DFT results

HSE06 + SOC run on rhombohedral In2Mg3Se6 in No. 146, hole-type charge carriers finished: maximum power factor divided by relaxation time at room temperature = 6.5 ×10¹⁰ W/(m K² s), maximum power factor divided by relaxation time at 600 K = 15 ×10¹⁰ W/(m K² s), maximum power factor divided by relaxation time at 900 K = 20 ×10¹⁰ W/(m K² s)
r²SCAN run on tetragonal Fe3Rh in No. 123 finished: imaginary part of the dielectric constant due to interband transitions at 3 eV = 20, imaginary part of the dielectric constant due to interband transitions at 5 eV = 6.7